Computed values

## Pb₂GeTeSe₂ (space group P3m1), temperature: 600, bands: hse06, doping: 19
r²SCAN's bands fitted to HSE06's (with spin-orbit coupling) results
E_g used (HSE06+SOC, < 0 for band overlap): 0.50 eV

## wurtzite-stannite copper zinc silicon sulfide, temperature: 300, bands: hse06, doping: 19
r²SCAN's bands fitted to HSE06's (with spin-orbit coupling) results
E_g used (HSE06+SOC, < 0 for band overlap): 2.67 eV